beta-Si3N4 (P63/m), P on Si's site next to a vacancy of Si
functional: DFT-HSE06
remark: the host may rearrange around P_Si–v_Si(+1); P_Si–v_Si can rearrange into a lower defect
net spin moment (charge +1): 2 μB

diamond cubic elemental silicon (Fd-3m, cubic), pair made of substitutional Bi and substitutional C (BiSi–CSi)
functional: DFT-HSE06
net spin moment (charge +1): 0 μB
net spin moment (charge 0): 1 μB
net spin moment (charge -1): 0 μB

hafnon (hafnium(IV) silicate), hafnium–oxygen divacancy (VHf–VO)
functional: DFT-HSE06
remark: v_Hf–v_O(-4) may not be converged
net spin moment (charge -4): 0 μB

monoclinic HfO2 (P21/c), Ca on Hf's site next to Lu on Hf's site
functional: DFT-HSE06
remark: the host may rearrange around Ca_Hf–Lu_Hf(-1)
net spin moment (charge -1): 0 μB

cubic gallium monoarsenide, pair made of N substituting for As and a Ga-site vacancy (NAs–VGa)
functional: DFT-HSE06
remark: another spin is within 0.1 eV
net spin moment (charge -1): 2 μB

monoclinic zirconium(IV) oxide (P21/c, monoclinic), pair made of C substituting for O and Ta substituting for Zr (CO–TaZr)
functional: DFT-HSE06
remark: the host may rearrange around C_O–Ta_Zr(+7); C_O–Ta_Zr(+7) may not be converged
net spin moment (charge +7): 0 μB

InGaZnO4 (P2/m), Mg on Zn's site next to Si on Ga's site, an ordered alloy
functional: DFT-HSE06
net spin moment (charge +1): 0 μB

alpha-Al2O3 (R-3c), vacancy of Al next to interstitial H
functional: DFT-HSE06
remark: the host may rearrange around v_Al–H_i(-4); v_Al–H_i(-4) may not be converged
net spin moment (charge -4): 0 μB

wurtzite AlN (P63mc), Hf on Al's site
functional: DFT-HSE06
net spin moment (charge +1): 0 μB
net spin moment (charge 0): 1 μB

cubic indium monophosphide (F-43m, cubic), S substituting for P (SP)
functional: DFT-HSE06
net spin moment (charge +1): 0 μB

anatase (titanium(IV) oxide), pair made of Nb substituting for Ti and a Ti-site vacancy (NbTi–VTi)
functional: DFT-HSE06
remark: the host may rearrange around Nb_Ti–v_Ti(+2); another spin is within 0.1 eV
net spin moment (charge +2): 3 μB

BN (F-43m), C on N's site next to a vacancy of N
functional: DFT-HSE06
remark: C_N–v_N can rearrange into a lower defect
net spin moment (charge +2): 0 μB
net spin moment (charge +1): 1 μB
net spin moment (charge 0): 0 μB
net spin moment (charge -1): 1 μB
net spin moment (charge -2): 0 μB

zinc-blende GaP (F-43m), vacancy of P next to interstitial H
functional: DFT-HSE06
remark: v_P–H_i(-2) can rearrange into a lower defect; v_P–H_i can rearrange into a lower defect
net spin moment (charge -2): 0 μB

zinc-blende GaSb (F-43m), Zn on Ga's site next to a vacancy of Sb
functional: DFT-HSE06
net spin moment (charge +2): 0 μB
net spin moment (charge 0): 0 μB

α-SnO (P4/nmm), vacancy of O next to a vacancy of O
functional: DFT-HSE06
net spin moment (charge +2): 0 μB
net spin moment (charge 0): 0 μB

wurtzite gallium mononitride (P63mc, hexagonal), pair made of F substituting for N and O substituting for N (FN–ON)
functional: DFT-HSE06
net spin moment (charge +3): 0 μB
net spin moment (charge +1): 0 μB

carbon (Fd-3m, cubic), pair made of substitutional N and substitutional P (NC–PC)
functional: DFT-HSE06
net spin moment (charge +2): 0 μB
net spin moment (charge +1): 1 μB
net spin moment (charge 0): 0 μB

ordered Hf0.5Zr0.5O2 (Pc, monoclinic), pair made of Al substituting for Zr and F substituting for O (AlZr–FO), ordered alloy structure
functional: DFT-HSE06
net spin moment (charge +1): 1 μB
net spin moment (charge 0): 0 μB
net spin moment (charge -1): 1 μB
net spin moment (charge -2): 0 μB

2H-tungsten(IV) sulfide (P63/mmc, hexagonal), pair made of O substituting for S and a S-site vacancy (OS–VS)
functional: DFT-HSE06
net spin moment (charge 0): 0 μB
net spin moment (charge -1): 1 μB

bixbyite diindium trioxide, pair made of Hf substituting for In and Hf substituting for In (HfIn–HfIn)
functional: DFT-HSE06
net spin moment (charge +2): 0 μB

quartz (silicon(IV) oxide) (P3221, trigonal), pair made of C substituting for O and a Cu interstitial defect (C_O–Cu_i)
functional: DFT-HSE06
remark: the host may rearrange around C_O–Cu_i(-3); C_O–Cu_i(-3) may not be converged
net spin moment (charge -3): 0 μB

3C-SiC (F-43m), C on Si's site
functional: DFT-HSE06
net spin moment (charge 0): 0 μB

zincblende zinc monoselenide, Se-site vacancy (VSe)
functional: DFT-HSE06
net spin moment (charge +2): 0 μB
net spin moment (charge 0): 0 μB